a learned potential, harmonic, at constant volume, on a structure that the potential relaxed and DFT didn't run on Ir2GaGe (P2_1/m) finished: harmonic heat capacity at 298 K by a learned potential = 93.6 J/(mol K)
self-consistent phonons (a learned potential corrected by PBEsol, on DFT's structure as the potential relaxed it when warm) run on RbSmTe2 (R-3m) finished: temperature from which it is stable by SCPH in a potential corrected to PBEsol = 0.0 K, static frequency of the softest mode that doubles the cell at 300 K by SCPH in a potential corrected to PBEsol = 25 cm⁻¹, static frequency of the lowest optical mode at Γ at 300 K by SCPH in a potential corrected to PBEsol = 61 cm⁻¹, static frequency of the lowest optical mode at Γ, if it's polar, at 300 K by SCPH in a potential corrected to PBEsol = 61 cm⁻¹, lowest static frequency in the superlattice at 300 K by SCPH in a potential corrected to PBEsol = 25 cm⁻¹, vibrational entropy at 300 K by SCPH in a potential corrected to PBEsol = 193.6 J/(mol K)
PET-OMAD-S (machine-learned potential) run on Ca2Pd2Ag (Immm) finished: lowest optical phonon at the zone centre (negative if imaginary) = 64.21 cm⁻¹, mean linear thermal expansion coefficient at 300 K = 14.27 10⁻⁶/K, mean Grüneisen parameter at 300 K = 1.540, heat capacity at constant pressure at 300 K = 122.75 J/(mol K), entropy at 298.15 K = 200.90 J/(mol K)
GGA-PBE run on sodium oxide (Na2O) (Fm-3m) finished: lowest optical phonon at the zone centre (negative if imaginary) = 231.2 cm⁻¹, mean linear thermal expansion coefficient at 300 K = 28.44 10⁻⁶/K, mean Grüneisen parameter at 300 K = 1.528, heat capacity at constant pressure at 300 K = 69.90 J/(mol K), entropy at 298.15 K = 77.46 J/(mol K); vs measured: heat capacity 69.1 J/(mol K) (298 K), standard entropy 75.1 J/(mol K) (298 K)
PET-OMAD-S (machine-learned potential) run on LiYS2 (R-3m) finished: lowest optical phonon at the zone centre (negative if imaginary) = 160.9 cm⁻¹, mean linear thermal expansion coefficient at 300 K = 21.92 10⁻⁶/K, thermal expansion coefficient across the c axis at 300 K = 16.12 10⁻⁶/K, thermal expansion coefficient along the c axis at 300 K = 33.51 10⁻⁶/K, mean Grüneisen parameter at 300 K = 1.688, heat capacity at constant pressure at 300 K = 94.88 J/(mol K)
PET-OMAD-S (machine-learned potential) run on half-Heusler LiAlGe finished: lowest optical phonon at the zone centre (negative if imaginary) = 288.6 cm⁻¹, mean linear thermal expansion coefficient at 300 K = 13.22 10⁻⁶/K, mean Grüneisen parameter at 300 K = 1.126, heat capacity at constant pressure at 300 K = 66.90 J/(mol K), entropy at 298.15 K = 75.39 J/(mol K)
r2SCAN, harmonic run on CaCu3Zn2 (P6/mmm) finished: ratio of the lowest phonon gap's upper edge to its lower (1 if there is no gap) by r2SCAN = 1, zero-point energy by r2SCAN = 27.9 meV per atom, vibrational entropy at 298 K by r2SCAN = 212.4 J/(mol K)
PBEsol, harmonic, at constant volume run on Ba2Y5Mg6 (I4/mmm), element: Ba finished: harmonic heat capacity at 298 K by PBEsol = 311 J/(mol K)
GGA-PBEsol run on L12 PtCu3 finished: lowest optical phonon at the zone centre (negative if imaginary) = 143.9 cm⁻¹, mean linear thermal expansion coefficient at 300 K = 11.38 10⁻⁶/K, mean Grüneisen parameter at 300 K = 2.099, heat capacity at constant pressure at 300 K = 97.64 J/(mol K), entropy at 298.15 K = 135.20 J/(mol K)
PBEsol, harmonic, at constant volume run on ordered Rb0.5K1.5S (P-4m2), element: K finished: harmonic heat capacity at 298 K by PBEsol = 72.6 J/(mol K)
PBEsol, harmonic run on TlPaO4 (R-3m) finished: ratio of the lowest phonon gap's upper edge to its lower (1 if there is no gap) by PBEsol = 1, zero-point energy by PBEsol = 52.3 meV per atom, vibrational entropy at 298 K by PBEsol = 151.8 J/(mol K)
GGA-PBEsol run on CaGaSnH (P3m1) finished: mean linear thermal expansion coefficient at 300 K = 16.95 10⁻⁶/K, mean Grüneisen parameter at 300 K = 1.290, heat capacity at constant pressure at 300 K = 82.48 J/(mol K), entropy at 298.15 K = 122.00 J/(mol K)
a learned potential, harmonic, on a structure that the potential relaxed and DFT didn't run on thallium indium diselenide (TlInSe2) (P2/m) finished: ratio of the lowest phonon gap's upper edge to its lower (1 if there is no gap) by a learned potential = 1, zero-point energy by a learned potential = 18.7 meV per atom, vibrational entropy at 298 K by a learned potential = 188.8 J/(mol K)
PBEsol, harmonic run on sodium sulfide (Na2S) (R3m) finished: ratio of the lowest phonon gap's upper edge to its lower (1 if there is no gap) by PBEsol = 1, zero-point energy by PBEsol = 30.8 meV per atom, vibrational entropy at 298 K by PBEsol = 99.3 J/(mol K), harmonic heat capacity at 298 K by PBEsol = 70.5 J/(mol K); vs measured: Na2S (Fm-3m): standard entropy 23.4 cal/(mol K) (298 K), heat capacity 20.299 cal/(mol K) (298 K)
PBEsol, harmonic run on CuZr2S4 (Fd-3m), element: Cu finished: ratio of the lowest phonon gap's upper edge to its lower (1 if there is no gap) by PBEsol = 1.12, zero-point energy by PBEsol = 39.7 meV per atom, vibrational entropy at 298 K by PBEsol = 201.6 J/(mol K), mean frequency of Cu's vibrations by PBEsol = 146 cm⁻¹, mean force constant of Cu by PBEsol = 95 N/m, root-mean-square displacement of Cu along one axis at 0 K by PBEsol = 0.0467 Å
GGA-PBEsol run on titanium (Ti) (P6/mmm) finished: entropy at 298.15 K = 30.08 J/(mol K); vs measured: Ti (P63/mmc): standard entropy 30.76 J/(mol K) (298 K)